r2SCAN+SOC predicts that p-type conduction in MgZn3O4 in Pmn2_1 has a Seebeck coefficient at 600 K and a carrier concentration of 1e+18 cm⁻³ of 783 μV K⁻¹, a Seebeck coefficient at 600 K and a carrier concentration of 1e+19 cm⁻³ of 585 μV K⁻¹, a Seebeck coefficient at 600 K and a carrier concentration of 1e+20 cm⁻³ of 388 μV K⁻¹ and a Seebeck coefficient at 600 K and a carrier concentration of 1e+21 cm⁻³ of 200 μV K⁻¹.

HSE06+SOC gives conduction electrons in W3MoS8 in P-6m2 a Seebeck coefficient at 600 K and a carrier concentration of 1e+18 cm⁻³ of -579 μV K⁻¹, a Seebeck coefficient at 600 K and a carrier concentration of 1e+19 cm⁻³ of -383 μV K⁻¹, a Seebeck coefficient at 600 K and a carrier concentration of 1e+20 cm⁻³ of -206 μV K⁻¹ and a Seebeck coefficient at 600 K and a carrier concentration of 1e+21 cm⁻³ of -99 μV K⁻¹.

r2SCAN+SOC predicts that electrons in BiTeCl in P63mc (remark: The undoped crystal's own electrons and holes change the coefficient by 10 μV/K or more up to 10¹⁸ per cm³ at 900 K, and the second set's often at heavier doping and lower temperature too. Those values hang on the gap, and on giving electrons and holes the same relaxation time. r2SCAN usually makes a gap too narrow. HSE06 gives these bands a gap of 0.78 eV) has a Seebeck coefficient at 600 K and a carrier concentration of 1e+18 cm⁻³ of -429 μV K⁻¹, a Seebeck coefficient at 600 K and a carrier concentration of 1e+19 cm⁻³ of -241 μV K⁻¹ and a Seebeck coefficient at 600 K and a carrier concentration of 1e+20 cm⁻³ of -98 μV K⁻¹.

r2SCAN+SOC predicts that electrons in MgHg3Te4 in P-43m (remark: The undoped crystal's own electrons and holes change the coefficient by 10 μV/K or more up to 10¹⁸ per cm³ at 600 K and up to 10¹⁸ at 900 K, and the second set's often at heavier doping and lower temperature too. Those values hang on the gap, and on giving electrons and holes the same relaxation time. r2SCAN usually makes a gap too narrow. HSE06 gives these bands a gap of 0.48 eV) has a Seebeck coefficient at 600 K and a carrier concentration of 1e+18 cm⁻³ of -137 μV K⁻¹ and a Seebeck coefficient at 600 K and a carrier concentration of 1e+19 cm⁻³ of -82 μV K⁻¹.

DFT-HSE06 gives conduction electrons in NdPt3B in P4mm a Seebeck coefficient at 600 K and a carrier concentration of 1e+18 cm⁻³ of 1 μV K⁻¹, a Seebeck coefficient at 600 K and a carrier concentration of 1e+19 cm⁻³ of 1 μV K⁻¹, a Seebeck coefficient at 600 K and a carrier concentration of 1e+20 cm⁻³ of 0 μV K⁻¹ and a Seebeck coefficient at 600 K and a carrier concentration of 1e+21 cm⁻³ of -3 μV K⁻¹.

HSE06+SOC predicts that conduction electrons in Sr4Bi2S in Cmce has a Seebeck coefficient at 600 K and a carrier concentration of 1e+18 cm⁻³ of -302 μV K⁻¹, a Seebeck coefficient at 600 K and a carrier concentration of 1e+19 cm⁻³ of -136 μV K⁻¹ and a Seebeck coefficient at 600 K and a carrier concentration of 1e+20 cm⁻³ of -63 μV K⁻¹.

HSE06+SOC predicts that electrons in YScO3 in Ibca has a Seebeck coefficient at 600 K and a carrier concentration of 1e+18 cm⁻³ of -545 μV K⁻¹, a Seebeck coefficient at 600 K and a carrier concentration of 1e+19 cm⁻³ of -348 μV K⁻¹, a Seebeck coefficient at 600 K and a carrier concentration of 1e+20 cm⁻³ of -167 μV K⁻¹ and a Seebeck coefficient at 600 K and a carrier concentration of 1e+21 cm⁻³ of -52 μV K⁻¹.

HSE06+SOC gives p-type conduction in monoclinic AlNbO4 (remark: The holes are so heavy that they may hop rather than move in bands, which the calculation assumes) a Seebeck coefficient at 600 K and a carrier concentration of 1e+18 cm⁻³ of 844 μV K⁻¹, a Seebeck coefficient at 600 K and a carrier concentration of 1e+19 cm⁻³ of 646 μV K⁻¹, a Seebeck coefficient at 600 K and a carrier concentration of 1e+20 cm⁻³ of 448 μV K⁻¹ and a Seebeck coefficient at 600 K and a carrier concentration of 1e+21 cm⁻³ of 252 μV K⁻¹.

r2SCAN+SOC predicts that conduction electrons in Ca6SnO8 in Fm-3m has a Seebeck coefficient at 600 K and a carrier concentration of 1e+18 cm⁻³ of -472 μV K⁻¹, a Seebeck coefficient at 600 K and a carrier concentration of 1e+19 cm⁻³ of -277 μV K⁻¹ and a Seebeck coefficient at 600 K and a carrier concentration of 1e+20 cm⁻³ of -109 μV K⁻¹.

r2SCAN+SOC gives conduction electrons in CsNaS in P4/nmm a Seebeck coefficient at 600 K and a carrier concentration of 1e+18 cm⁻³ of -573 μV K⁻¹, a Seebeck coefficient at 600 K and a carrier concentration of 1e+19 cm⁻³ of -376 μV K⁻¹, a Seebeck coefficient at 600 K and a carrier concentration of 1e+20 cm⁻³ of -189 μV K⁻¹ and a Seebeck coefficient at 600 K and a carrier concentration of 1e+21 cm⁻³ of -49 μV K⁻¹.

HSE06+SOC predicts that conduction electrons in Mg2ZnS3 in Cc has a Seebeck coefficient at 600 K and a carrier concentration of 1e+18 cm⁻³ of -406 μV K⁻¹, a Seebeck coefficient at 600 K and a carrier concentration of 1e+19 cm⁻³ of -216 μV K⁻¹ and a Seebeck coefficient at 600 K and a carrier concentration of 1e+20 cm⁻³ of -73 μV K⁻¹.

r2SCAN+SOC predicts that p-type conduction in Sr5Bi2O2 in P4/mmm (remark: The undoped crystal's own electrons and holes change the coefficient by 10 μV/K or more up to 10¹⁸ per cm³ at 600 K and up to 10¹⁹ at 900 K, and the second set's often at heavier doping and lower temperature too. Those values hang on the gap, and on giving electrons and holes the same relaxation time. r2SCAN usually makes a gap too narrow. HSE06 gives these bands a gap of 0.63 eV) has a Seebeck coefficient at 600 K and a carrier concentration of 1e+18 cm⁻³ of 399 μV K⁻¹, a Seebeck coefficient at 600 K and a carrier concentration of 1e+19 cm⁻³ of 235 μV K⁻¹ and a Seebeck coefficient at 600 K and a carrier concentration of 1e+20 cm⁻³ of 112 μV K⁻¹.

HSE06+SOC predicts that conduction electrons in BiScTe3 in R3m has a Seebeck coefficient at 600 K and a carrier concentration of 1e+19 cm⁻³ of -81 μV K⁻¹ and a Seebeck coefficient at 600 K and a carrier concentration of 1e+20 cm⁻³ of -100 μV K⁻¹.

r2SCAN+SOC predicts that p-type conduction in hexagonal Pr(OH)3 has a Seebeck coefficient at 600 K and a carrier concentration of 1e+18 cm⁻³ of 648 μV K⁻¹, a Seebeck coefficient at 600 K and a carrier concentration of 1e+19 cm⁻³ of 450 μV K⁻¹, a Seebeck coefficient at 600 K and a carrier concentration of 1e+20 cm⁻³ of 259 μV K⁻¹ and a Seebeck coefficient at 600 K and a carrier concentration of 1e+21 cm⁻³ of 114 μV K⁻¹.

HSE06+SOC predicts that p-type conduction in BiIn3S6 in P2_1/m has a Seebeck coefficient at 600 K and a carrier concentration of 1e+18 cm⁻³ of 668 μV K⁻¹, a Seebeck coefficient at 600 K and a carrier concentration of 1e+19 cm⁻³ of 470 μV K⁻¹, a Seebeck coefficient at 600 K and a carrier concentration of 1e+20 cm⁻³ of 273 μV K⁻¹ and a Seebeck coefficient at 600 K and a carrier concentration of 1e+21 cm⁻³ of 112 μV K⁻¹.

r2SCAN+SOC predicts that electrons in SrCaGa4O8 in Imm2 has a Seebeck coefficient at 600 K and a carrier concentration of 1e+18 cm⁻³ of -455 μV K⁻¹, a Seebeck coefficient at 600 K and a carrier concentration of 1e+19 cm⁻³ of -261 μV K⁻¹ and a Seebeck coefficient at 600 K and a carrier concentration of 1e+20 cm⁻³ of -98 μV K⁻¹.